Within r²SCAN, NdO₆SbSr₂ (space group P2₁/c, no. 14) is found to have a highest polar longitudinal optical phonon frequency of 693 cm-1. Er3CuGeS7 (space group P63) was studied in r²SCAN, where its highest polar longitudinal optical phonon frequency equals 433 cm-1. Within r²SCAN, Ba₂Cd₂Cu₂S₅ (space group C2/m, no. 12) is found to have a highest polar longitudinal optical phonon frequency of 306 cm-1. Within r2SCAN+rVV10 and HSE06, MnS₄Si (space group C2/m, no. 12) is found to have a highest polar longitudinal optical phonon frequency of 491 cm-1. MoO₄Sr (space group Cmcm, no. 63) was studied in r²SCAN, where its highest polar longitudinal optical phonon frequency equals 946 cm-1.